First-principles data

| Crystal | Space group | Theory | Result |
|---|---|---|---|
| ScPSe2S2 | No. 2 | r2SCAN+rVV10 | volume of the conventional unit cell (12 atoms) 288.1 Å³ |
| LiGdW2O8 | No. 2 | r2SCAN+U | volume of the conventional unit cell (Z = 2) 310.3 Å³; volume per atom 12.93 Å³ |
| PdPt3Zn4 | No. 123 | HISS | volume of the conventional unit cell 112.8 Å³; number of atoms in the cell 8; volume per atom 14.10 Å³ |
| AlPO4 | C2221 | r2SCAN+rVV10 | volume of the conventional unit cell 328.8 Å³; number of atoms in the cell 24 |
| HfNbN | Cmmm | HSE06 | volume of the conventional unit cell 172.3 Å³; number of formula units Z 4; volume per atom 14.35 Å³ |
| InGa2Zn | No. 123 | r2SCAN | volume of the conventional unit cell (4 atoms) 78.80 Å³ |
| CoNiGe4 | No. 123 | r2SCAN | volume of the conventional unit cell (Z = 1) 89.16 Å³ |
| Nb4V2Mo3 | No. 164 | r2SCAN | volume of the conventional unit cell (Z = 1) 144.9 Å³ |
| YAu2Si2 | No. 139 | PBEsol | volume of the conventional unit cell (10 atoms) 180.0 Å³ |
| ordered Sc0.5Ga0.5N | No. 166 | PBE | volume of the conventional unit cell (hexagonal axes) 128.0 Å³; number of atoms in the cell 12 |
| C5H4AgF3N2O3S | C2/c | r2SCAN+rVV10 | volume of the conventional unit cell 1742 Å³; number of formula units Z 8 |
| Tl2Cr3F9 | No. 1 | r2SCAN+U | volume of the conventional unit cell (14 atoms) 210.4 Å³; volume per atom 15.03 Å³ |
| Nb2CN | P-6m2 | SevenNet-l3i5 (machine-learned potential) | volume of the conventional unit cell 90.62 Å³; number of atoms in the cell 8 |
| Hf3SnSe8 | No. 10 | rVV10 | volume of the conventional unit cell (12 atoms) 315.4 Å³ |
| CdWN2 | No. 186 | r2SCAN+SOC | volume of the conventional unit cell (Z = 2) 95.86 Å³; volume per atom 11.98 Å³ |
| ZrGeSiN4 | No. 6 | PET-OMAD-S+D3(BJ) (machine-learned potential) | volume of the conventional unit cell 171.4 Å³; number of formula units Z 2 |